At the r2SCAN+D3(BJ) level, C20H16Br4FeS8Se8 in P-1 shows a volume of the conventional unit cell (Z = 2) of 1791 Å³.

At the r²SCAN level, CdZnSSe in P3m1 shows a volume of the conventional unit cell of 288.6 Å³, a number of formula units Z of 3 and a volume per atom of 24.05 Å³.